Calculated properties

Formula & Space group & Method & Result \\
\hline
NbMoS4 & Cm & PBE+D3(BJ) & conventional cell volume (Z = 2) 212.1 Å³; volume per atom 17.67 Å³ \\
AlNiLa & No. 12 & MACE-MPA-0 (machine-learned potential) & conventional cell volume (Z = 4) 253.5 Å³ \\
ordered Si₀.₆₂₅Ge₀.₃₇₅ & No. 1 & r2SCAN & conventional cell volume (8 atoms) 154.1 Å³; volume per atom 19.27 Å³ \\
TaTi₆Ho₉O₂₈ & No. 1 & r2SCAN & conventional cell volume 528.9 Å³; number of formula units Z 1 \\
CuNi₂ & No. 139 & PBEsol & conventional cell volume 64.37 Å³; number of atoms in the cell 6 \\
V₂Sr₃O₈ & No. 166 & r2SCAN+U & conventional cell volume (hexagonal axes) 548.7 Å³; number of atoms in the cell 39; volume per atom 14.07 Å³ \\
Sb₃NTe₃ & No. 189 & PET-OMat-S (machine-learned potential) & conventional cell volume 226.7 Å³; number of formula units Z 1 \\
NiTi₄P & No. 124 & PET-OMat-S (machine-learned potential) & conventional cell volume (Z = 2) 176.7 Å³ \\
LaPt2Si & R-3m & SevenNet-0 (machine-learned potential) & conventional cell volume (hexagonal axes) 249.1 Å³; number of formula units Z 3 \\
IrMnTi₂ & No. 123 & r2SCAN & conventional cell volume 55.36 Å³; number of atoms in the cell 4; volume per atom 13.84 Å³ \\
CdAgNaGeSe₄ & No. 82 & r2SCAN & conventional cell volume (16 atoms) 439.1 Å³ \\
β-Ta₂H & - & vdW-DF-cx & conventional cell volume 76.52 Å³; number of formula units Z 2 \\